Q: What does r²SCAN give for Eu₂AlSbO₇ [Imma, No. 74]?
A: The ΔE_hull is 0.0 meV atom⁻¹, the cohesive energy per atom is 5.54 eV atom⁻¹, the mass density is 7.05 g/cm³ and the formation energy per atom including spin-orbit coupling is -2.783 eV atom⁻¹.

Task: estimate the GGA-PBEsol result for BaRh₃Ga₂ [P6/mmm, No. 191].
Answer: density of states within about 0.2 eV of the Fermi energy 0.440 states/eV per atom, Voigt–Reuss–Hill shear modulus 62.52 GPa, VRH-averaged elastic modulus E 161.7 GPa, elastic tensor component C11 197.9 GPa, elastic tensor component C12 62.63 GPa and elastic tensor component C13 112.4 GPa